Calculated properties

PBEsol gives post-aragonite CaCO3 (remark: doubtful) a conduction-band effective mass of 2.40 m0. r2SCAN+rVV10 gives WP4O13 (space group #2) a conduction-band effective mass of 2.40 m0. r2SCAN+rVV10 gives Rb2CdI2Cl2 (space group #139) a conduction-band effective mass of 0.48 m0. r2SCAN+rVV10 predicts that Rb2NbI4Br2 (space group C2/m) has a conduction-band effective mass of 1.80 m0.